Calculated properties

Compound & Symmetry & Theory & Result \\
\hline
monoclinic BaFeCuGa5 & C2/m, No. 12 & PBEsol+DMFT & Sommerfeld constant 20.832 mJ/(mol K²) \\
MoPt2Cu & P4/mmm & PBEsol+DMFT & Sommerfeld constant 5.588 mJ/(mol K²) \\
monoclinic Co2PtNi8 & C2/m, No. 12 & PBEsol+DMFT & Sommerfeld constant 226.7 mJ/(mol K²) \\
orthorhombic Cu6Ga6Sn & Immm, No. 71 & r²SCAN & ΔE_hull 98 meV atom⁻¹; E_coh 3.37 eV atom⁻¹; electronic DOS g(E_F) 0.30 per eV per atom; unrenormalized Sommerfeld coefficient γ_0 9.2 mJ/(mol K²); density 8.02 g/cm³; formation enthalpy with spin-orbit coupling -0.007 eV atom⁻¹ \\
rhombohedral BaNi2Ga & R-3m, No. 166 & PBEsol+DMFT & Sommerfeld constant 6.124 mJ/(mol K²) \\
tetragonal TaAgZn2 & P4/mmm, No. 123 & r²SCAN & ΔE_hull 80 meV atom⁻¹; E_coh 3.48 eV atom⁻¹; electronic DOS g(E_F) 0.32 per eV per atom; unrenormalized Sommerfeld coefficient γ_0 3.00 mJ/(mol K²); density 11.15 g/cm³; formation enthalpy with spin-orbit coupling -0.039 eV atom⁻¹ \\
tetragonal BaSrCa2Ni & P4/mmm, No. 123 & r²SCAN & ΔE_hull 78 meV atom⁻¹; E_coh 2.51 eV atom⁻¹; electronic DOS g(E_F) 0.65 per eV per atom; unrenormalized Sommerfeld coefficient γ_0 7.70 mJ/(mol K²); density 3.03 g/cm³ \\
tetragonal MgZrTi2N & P4/mmm, No. 123 & r²SCAN & ΔE_hull 113 meV atom⁻¹; E_coh 5.08 eV atom⁻¹; electronic DOS g(E_F) 0.66 per eV per atom; unrenormalized Sommerfeld coefficient γ_0 7.80 mJ/(mol K²); density 4.71 g/cm³ \\